First-principles data

crystal & functional & remark & result \\
\hline
amorphous Ta58Y37Hf5 oxide & r2SCAN+rVV10 & a learned potential made the glass & mean Born charge (Hf) 5.23 e; mean Born charge (O) -2.38 e; mean Born charge (Ta) 5.62 e; mean Born charge (Y) 4.04 e \\
amorphous Al36Si34Y30 oxynitride with 11% N & r2SCAN+rVV10 & a learned potential made the glass & mean Born charge (Al) 2.73 e; mean Born charge (N) -2.23 e; mean Born charge (O) -1.94 e; mean Born charge (Si) 3.12 e; mean Born charge (Y) 3.61 e \\
non-crystalline SiO$_2$/Ta$_2$O$_5$-doped ZrO$_2$ (6.3 mol% SiO$_2$ and 4.7 mol% Ta$_2$O$_5$) & r2SCAN+rVV10 & a learned potential made the glass & mean Born charge (O) -2.53 e; mean Born charge (Si) 3.66 e; mean Born charge (Ta) 6.01 e; mean Born charge (Zr) 5.22 e \\
non-crystalline Al$_2$O$_3$-B$_2$O$_3$-CaO-SiO$_2$ (27.2 mol% CaO, 24.8 mol% B$_2$O$_3$ and 12.8 mol% SiO$_2$, balance Al$_2$O$_3$) & r2SCAN+rVV10 & a learned potential made the glass & mean Born charge (Al) 2.69 e; mean Born charge (B) 2.12 e; mean Born charge (Ca) 2.38 e; mean Born charge (O) -1.71 e; mean Born charge (Si) 3.04 e \\
non-crystalline Si$_{0.77}$Y$_{0.18}$B$_{0.05}$O$_{0.88}$N$_{0.67}$ & r2SCAN+rVV10 & a learned potential made the glass & mean Born charge (B) 2.06 e; mean Born charge (N) -2.27 e; mean Born charge (O) -1.93 e; mean Born charge (Si) 3.20 e; mean Born charge (Y) 3.64 e \\
non-crystalline Al$_{0.59}$Hf$_{0.26}$Si$_{0.15}$ON$_{0.47}$ & r2SCAN+rVV10 & a learned potential made the glass & mean Born charge (Al) 2.83 e; mean Born charge (Hf) 4.44 e; mean Born charge (N) -2.53 e; mean Born charge (O) -2.12 e; mean Born charge (Si) 3.26 e \\
non-crystalline SiO$_2$/Ga$_2$O$_3$-doped In$_2$O$_3$ (11.3 mol% SiO$_2$ and 5.7 mol% Ga$_2$O$_3$) & r2SCAN+rVV10 & a learned potential made the glass & mean Born charge (Ga) 3.00 e; mean Born charge (In) 3.25 e; mean Born charge (O) -2.11 e; mean Born charge (Si) 3.31 e \\
amorphous Hf51Al34La15 oxide & r2SCAN+rVV10 & a learned potential made the glass & mean Born charge (Al) 2.91 e; mean Born charge (Hf) 4.79 e; mean Born charge (La) 4.20 e; mean Born charge (O) -2.31 e \\
non-crystalline TiO$_2$-Ta$_2$O$_5$ (26.6 mol% Ta$_2$O$_5$, balance TiO$_2$) & r2SCAN+rVV10 & a learned potential made the glass & mean Born charge (O) -2.61 e; mean Born charge (Ta) 6.51 e; mean Born charge (Ti) 5.18 e \\
non-crystalline Si$_{47}$N$_{43}$O$_{10}$ (ρ = 2.589 g/cm³) & r2SCAN+rVV10 & a learned potential made the glass & mean Born charge (N) -2.55 e; mean Born charge (O) -2.11 e; mean Born charge (Si) 2.79 e \\
non-crystalline ZrO$_2$-HfO$_2$-La$_2$O$_3$ (32.8 mol% HfO$_2$ and 2.6 mol% La$_2$O$_3$, balance ZrO$_2$) & r2SCAN+rVV10 & a learned potential made the glass & mean Born charge (Hf) 5.01 e; mean Born charge (La) 4.41 e; mean Born charge (O) -2.56 e; mean Born charge (Zr) 5.13 e \\
amorphous Ti50Bi45Ge5 oxide & r2SCAN+rVV10 & a learned potential made the glass & mean Born charge (Bi) 4.34 e; mean Born charge (Ge) 3.84 e; mean Born charge (O) -2.65 e; mean Born charge (Ti) 5.07 e \\